Calculated properties

rhombohedral CaHgO₂ (space group #166) | r2SCAN meta-GGA | M_tot per f.u. 0.00 Bohr magnetons
triclinic TeSe (space group #1) | r²SCAN+rVV10 | magnetic moment 0.00 μB per formula unit
Li2ScTl (space group Fm-3m) | r2SCAN meta-GGA | net moment 0.00 μB/formula unit
tetragonal Gd₂Ag (space group #139) | r2SCAN meta-GGA | total magnetic moment 16.04 μB/formula unit
monoclinic KNaGa₂Ti₄O₁₂ (space group #11) | r²SCAN+rVV10 | M_tot per f.u. 0.00 Bohr magnetons
tetragonal LaRu₂C₂ (space group #139) | r2SCAN meta-GGA | magnetic moment 0.00 μB per formula unit
cubic NaLa₃GeTe₃ (space group #214) | r²SCAN+rVV10 | total spin moment per formula unit 0.00 μB
orthorhombic Sc₂Si₅Sb₃ (space group #63) | r²SCAN+rVV10 | magnetic moment 0.00 μB per formula unit
MnP (space group Pnma) | DFT-LDA (remark: other calculations of this phase find no net moment) | magnetic moment 0.99 μB per formula unit
orthorhombic BaMgAg (space group #62) | DFT (PBE) | magnetic moment 0.00 μB/formula unit
monoclinic Na₂ZnGeS₄ (space group #7) | r2SCAN meta-GGA | total spin moment per formula unit 0.00 μB
rhombohedral Zn₃SbBr₃ (space group #160) | r²SCAN+rVV10 | total spin moment per formula unit 0.00 μB
rhombohedral Ag₆SiF₁₂ (space group #148) | r2SCAN meta-GGA (remark: the magnetic order is undecided) | net moment per formula unit 2.00 μB
RbBa3Ni2Ir2O12 (space group P-6m2) | r2SCAN meta-GGA (remark: the magnetic order is undecided) | net magnetic moment 7.0 μB/formula unit
tetragonal BaOs₂Si₂ (space group #139) | r2SCAN meta-GGA | total spin moment 0.00 μB per formula unit
orthorhombic YHf₂N (space group #65) | r2SCAN meta-GGA | magnetic moment 0.00 μB/formula unit
orthorhombic TiV₃O₈ (space group #65) | rev-vdW-DF2+U (remark: another spin order may be lower) | magnetic moment per formula unit 3.0 μB
rhombohedral Y₂Mn₃Te₃O₁₈ (space group #167) | r²SCAN+rVV10 (remark: the magnetic order is undecided) | total magnetic moment 0.00 μB/formula unit
rhombohedral Fe₅Co₄Ge (space group #166) | r2SCAN meta-GGA | total magnetic moment per formula unit 20.04 μB
Zr5RuSn2 (space group I4/mcm) | r2SCAN meta-GGA (remark: the magnetic order is undecided) | magnetic moment per formula unit 0.92 μB
rhombohedral Sr₂Rh₃Ir (space group #166) | r2SCAN meta-GGA (remark: the magnetic order is undecided) | total magnetic moment 0.87 μB per formula unit
cubic HfFe₄Pd (space group #216) | DFT (PBEsol) | total spin moment 7.61 μB per formula unit
orthorhombic BaReO₃N (space group #62) | HSE06 hybrid DFT | total spin moment per formula unit 0.00 μB
Mg4B6O13 (space group I-43m) | r2SCAN meta-GGA | total magnetic moment 0.00 μB/formula unit
VO(AsO4) (space group P4/n) | r²SCAN+rVV10 | total spin moment 0.00 μB/formula unit
tetragonal PbCuO₂ (space group #129) | r²SCAN+rVV10 | total spin moment 0.00 μB/formula unit
orthorhombic TiCu₂Ag₆ (space group #71) | HSE06 hybrid DFT (remark: doubtful: the run may have ended in a false, metastable or unconverged electronic or spin state; another spin order may be lower) | net moment per formula unit 2.06 μB
Pb15OsTe24 (space group P1) | r²SCAN+rVV10 | magnetic moment 2.0 μB per formula unit
LiRhTiO4 (space group Imma) | r²SCAN+rVV10 | net moment per formula unit 0.00 μB
BiGa2S4 (space group P4/nnc) | r²SCAN+rVV10 | magnetic moment 0.00 μB per formula unit
orthorhombic MnPt₂ (space group #71) | HSE06 hybrid DFT (remark: not the ground state) | magnetic moment 4.69 μB/formula unit
trigonal BaIrRhO₆ (space group #162) | DFT-LDA | magnetic moment per formula unit 0.00 μB